Computed values

## Ni2Fe3Sn(PO4)6 (space group R3)
r2SCAN+U results
elastic constant (C11): 227 GPa
elastic constant (C12): 112 GPa
elastic constant (C13): 79.8 GPa
elastic constant (C33): 187 GPa
elastic constant (C44): 45.1 GPa
elastic constant (C14): 2.0 GPa

## TiTaW3 (space group Cm)
r2SCAN results
plasma frequency: 4.32 eV
rms Fermi velocity: 3.96 ×10⁵ m/s
resistivity times mean free path: 11.8 ×10⁻¹⁶ Ω m²
lowest plasma frequency: 4.17 eV
highest plasma frequency: 4.50 eV
resistivity times mean free path along best axis: 11.2 ×10⁻¹⁶ Ω m²

## LiBa2ReN4 (space group P2_1/m), Li monovacancy (V_Li)
HSE06 results
remark: further charges may be stable
transition level above valence band (0/-1): 0.54 eV
transition level below conduction band (0/-1): 2.28 eV

## Al3GaO4 (space group C2)
LDA results
remark: doubtful
mean electron mass: 0.92 electron masses

## MgCd4Se5 (space group I-4)
HSE06 results
volume: 28.4 Å³ per atom

## NaPbMgCl6 (space group P-31c)
r2SCAN+rVV10 results
site moments (Pb): 0.19 μB
site moments (Cl): 0.11 μB

## Zr2InN (space group P6_3/mmc), (0001) plane strained biaxially by +0.75%
HSE06 results
lowest optical phonon at the zone centre (negative if imaginary): 66.65 cm⁻¹

## Sn (100) on a Ni2Si (001) substrate
r2SCAN+rVV10 results
work of separation: 2.26 J/m²
shortest distance across: 2.57 Å
contact potential: -0.608 eV